Calculated properties

[r2SCAN meta-GGA] Heusler Co₂FeGe [Fm-3m, No. 225]: total spin moment = 5.99 μB/formula unit
[r2SCAN meta-GGA] AlLiSi₂O₃N₂ [P6₃/mmc, No. 194]: net magnetic moment = 0.00 μB per formula unit
[r2SCAN meta-GGA] Zn₂CsAs₂ [I4/mmm, No. 139]: magnetic moment = 0.00 μB per formula unit
[mBEEF] Co₄Cr [I4/m, No. 87] (remark: doubtful): magnetic moment per formula unit = 4.23 μB
[r²SCAN+rVV10] TiUCsSe₅ [Pmma, No. 51]: net moment per formula unit = 1.98 μB
[GGA-PBEsol] alpha-TeVO₄: total magnetic moment per formula unit = 1.00 μB
[r2SCAN meta-GGA] Mn₂Na₂S₃ [C2/c, No. 15]: total magnetic moment per formula unit = 0.00 μ_B
[WC] CoIrScGe [F-43m, No. 216] (remark: another spin order may be lower): net moment per formula unit = 1.02 μB
[r²SCAN+U] CoCaPoO₅ [C2/c, No. 15]: total magnetic moment = 0.00 μB/formula unit
[r2SCAN meta-GGA] ZnRb₂O₂ [Ibam, No. 72]: magnetic moment = 0.00 μB per formula unit
[GGA-PBEsol] CoCu₇ [I4/mmm, No. 139]: total spin moment = 0.00 μB/formula unit
[r²SCAN+rVV10] Y₂SiO₄CN₂ [P-1, No. 2]: magnetic moment = 0.00 μB per formula unit
[r2SCAN meta-GGA] Ti₃LiO₆ [C2/c, No. 15] (remark: the magnetic order is undecided): magnetic moment per formula unit = 0.91 μB
[r²SCAN+U] FeGeSbO₆ [P-31c, No. 163]: magnetic moment per formula unit = 0.00 μB
[rev-vdW-DF2] LiMg2SbP [Immm]: total magnetic moment = 0.00 μB per formula unit
[r2SCAN meta-GGA] AuSr₂As [Fm-3m, No. 225]: total magnetic moment = 0.00 μB/formula unit
[r2SCAN meta-GGA] Cd₆Li₄Se₅S₃ [P-4m2, No. 115]: magnetic moment = 0.00 μB per formula unit
[PBEsol+SOC] FeNbW [Imma, No. 74] (remark: another spin order may be lower): net moment per formula unit = 1.19 μB
[r²SCAN+rVV10] BaSbO₃ [R-3, No. 148]: net magnetic moment = 0.00 μB per formula unit
[PBEsol+SOC] FeCN2 [R-3m]: magnetic moment = 0.00 μB/formula unit
[r2SCAN meta-GGA] NbHf₅N₆ [C2/m, No. 12]: magnetic moment per formula unit = 0.00 μB
[r²SCAN+rVV10] Cu2ZnSiTeS3 [Cm]: magnetic moment per formula unit = 0.00 μB
[GGA-PBEsol] PdGdSb [P6₃mc, No. 186] (remark: other calculations of this phase find no net moment): net magnetic moment = 7.00 μB/formula unit
[GGA-PBE] Nb₆C₃Te₅ [P31m, No. 157]: magnetic moment = 0.00 μB/formula unit
[GGA-PBEsol] palmierite-type Ba3Nb2O8 [R-3m]: total magnetization = 0.00 μB per formula unit
[DFT-LDA] BiCo₂O₆ [P-31m, No. 162]: net moment per formula unit = 1.52 μB
[r2SCAN meta-GGA] AlMn₂Si [I4/mmm, No. 139]: total magnetic moment per formula unit = 0.00 μ_B
[r²SCAN+rVV10] Ba₃N [P6₃/mcm, No. 193]: total spin moment = 0.00 μB/formula unit
[GGA-PBEsol] Pt₃Fe₂Mo [P4/mmm, No. 123] (remark: other calculations of this phase find no net moment): magnetic moment = 6.52 μB/formula unit
[HSE06 hybrid DFT] MnTiHfPb₃O₉ [P3m1, No. 156] (remark: another spin order may be lower): total magnetic moment per formula unit = 3.0 μB
[r2SCAN meta-GGA] PtZnO₂ [P-6m2, No. 187] (remark: the magnetic order is undecided): net moment per formula unit = 0.00 μB
[r2SCAN meta-GGA] Mo₂AgO₆ [P4/mmm, No. 123]: magnetic moment = 0.00 μB per formula unit